Simulation summary

At the r2SCAN level, Sc<sub>2</sub>NiAs<sub>2</sub> in No. 186 shows a formation energy per atom of -1.3 eV per atom.
According to r2SCAN, Li<sub>2</sub>RaSnS<sub>4</sub> in No. 121 has a formation energy per atom of -1.4 eV per atom.
As measured, BiCl3 (phase not stated) has a formation enthalpy of -379.1 kJ/mol (298 K). At the r2SCAN+rVV10 level, BiCl3 in P63/m (no spin) shows a formation energy per atom of -1.2 eV per atom.
At the LDA level, Cu<sub>3</sub>Al<sub>2</sub>GaO<sub>6</sub> in No. 12 shows a formation energy per atom of -2.1 eV per atom.
According to LAK, CuAg<sub>2</sub>Sn in No. 225 has a formation energy per atom of 0.2 eV per atom.
According to r2SCAN, MgIr in No. 221 has a formation energy per atom of -0.3 eV per atom.
At the r2SCAN level, Cu<sub>2</sub>Cr<sub>4</sub>TeSe<sub>5</sub>Cl<sub>2</sub> in No. 4 shows a formation energy per atom of -0.8 eV per atom.
According to HSE06, X1-Ho<sub>2</sub>SiO<sub>5</sub> has a formation energy per atom of -3.5 eV per atom.
According to r2SCAN+U, Ca5FeCr2O8 in Pmmm has a formation energy per atom of -2.7 eV per atom.
According to r2SCAN, Hg<sub>3</sub>TiGeF<sub>10</sub> in No. 4 has a formation energy per atom of -2.5 eV per atom.
At the PBEsol level, Mo3Ag in Pm-3n shows a formation energy per atom of 0.4 eV per atom.
According to r2SCAN, ScMgAu in No. 189 has a formation energy per atom of -0.6 eV per atom.